Computed values

Crystal & Symmetry & Theory & Remark & Result \\
\hline
D1a MoNi4 & - & SevenNet-l3i5 (machine-learned potential) & - & cell volume V 116.8 Å³; number of atoms in the cell 10 \\
tetragonal Al2 Pb1 Pt1 Sr1 & I4mm & DFT-HSE06 & - & cell volume V (Z = 2) 228.1 Å³ \\
orthorhombic Cu1 Ir1 Nb1 Ru1 & Pmmm & SevenNet-l3i5 (machine-learned potential) & doubtful: it relaxed to a cell whose proportions differ from the given one's by over 8% & cell volume V (Z = 1) 58.84 Å³ \\
cubic vanadium(II) phosphate & P4_332 & r²SCAN+U & - & cell volume V (52 atoms) 540.8 Å³ \\
alpha-titanium tribromide & - & BEEF-vdW & - & cell volume V (hexagonal axes, 24 atoms) 742.5 Å³ \\
NiCu8 & I4/mmm & DFT-r2SCAN & - & cell volume V (18 atoms) 203.3 Å³ \\
CaMgS2 & R-3m & DFT-r2SCAN & - & cell volume V (hexagonal axes) 242.9 Å³; number of atoms in the cell 12 \\
triclinic Ba1 Ga1 & P-1 & DFT-HSE06 & - & cell volume V (Z = 4) 272.2 Å³ \\
orthorhombic Al1 B3 P2 Sb2 & Amm2 & DFT-PBE & - & cell volume V 272.9 Å³; number of formula units Z 2; volume per atom 17.06 Å³ \\
In4GaBAs6 & C222 & DFT-PBEsol & - & cell volume V 584.4 Å³; number of atoms in the cell 24 \\
Pb2Si4C5Ge & Cm & DFT-PBEsol & - & cell volume V 337.5 Å³; number of formula units Z 2 \\
cubic Co1 La2 O6 Ti1 & Fm-3m & SevenNet-0 (machine-learned potential) & - & cell volume V (Z = 4) 493.9 Å³ \\
rhombohedral Co9 Nb1 Ta2 & R-3m & DFT-PBEsol & - & cell volume V (hexagonal axes, 36 atoms) 415.6 Å³ \\
rhombohedral Eu1 Sr1 Te2 & R-3m & DFT-r2SCAN & - & cell volume V (hexagonal axes) 439.7 Å³; number of formula units Z 3 \\
LaPdCu4 & R3m & PET-OMat-S (machine-learned potential) & - & cell volume V (hexagonal axes) 293.2 Å³; number of formula units Z 3 \\
hexagonal Hg6 Sc1 Zr1 & P-6m2 & MACE-MPA-0 (machine-learned potential) & - & cell volume V 176.5 Å³; number of atoms in the cell 8; volume per atom 22.07 Å³ \\
orthorhombic Pu1 Ru2 Si2 & Fmmm & DFT-PBEsol & not the ground state & cell volume V 324.0 Å³; number of atoms in the cell 20 \\
orthorhombic Ba3 Ho2 P4 S16 & Pbcn & LAK & - & cell volume V (100 atoms) 2584 Å³ \\
h-scandium mononitride & P6_3/mmc & DFT-PBE & - & cell volume V 54.07 Å³; number of atoms in the cell 4; volume per atom 13.52 Å³ \\
α-ZrPt & - & r²SCAN+D4 & - & cell volume V (Z = 4) 152.2 Å³ \\
Ag3ThI2Cl6 & C2/m & r²SCAN+rVV10 & - & cell volume V 683.8 Å³; number of atoms in the cell 24 \\
Co5PtCu & I4mm & DFT-r2SCAN & - & cell volume V 164.7 Å³; number of atoms in the cell 14 \\
cubic lithium iodide & Fm-3m & r²SCAN+D4 & - & cell volume V (8 atoms) 214.4 Å³ \\
Sr4BiBr5 & Immm & r²SCAN+rVV10 & - & cell volume V 722.6 Å³; number of atoms in the cell 20 \\
hexagonal tricopper arsenide & P6_3/mmc & r²SCAN+rVV10 & - & cell volume V 101.3 Å³; number of formula units Z 2; volume per atom 12.66 Å³ \\
Ti2Co2NiSi4 & P3m1 & MACE-MPA-0 (machine-learned potential) & - & cell volume V (Z = 1) 124.8 Å³; volume per atom 13.87 Å³ \\
trigonal Cs1 O6 Sb1 Ti2 & P-3 & DFT-r2SCAN & - & cell volume V 355.6 Å³; number of formula units Z 2 \\
Y3AgAu2Cu3In3 & Imm2 & DFT-HSE06 & - & cell volume V 475.8 Å³; number of atoms in the cell 24; volume per atom 19.83 Å³ \\
half-Heusler HoNiBi & - & DFT-PBEsol & - & cell volume V (12 atoms) 261.9 Å³ \\
monoclinic Cs2 Se5 Sn2 & C2/c & r²SCAN+rVV10 & - & cell volume V (36 atoms) 1195 Å³; volume per atom 33.19 Å³ \\
tetragonal Pb3 S4 Sn1 & P4/mmm & DFT (LDA) & - & cell volume V (Z = 1) 192.6 Å³ \\
orthorhombic Hf1 N2 Ti1 & Pmmn & DFT-PBEsol & - & cell volume V 83.50 Å³; number of atoms in the cell 8; volume per atom 10.44 Å³ \\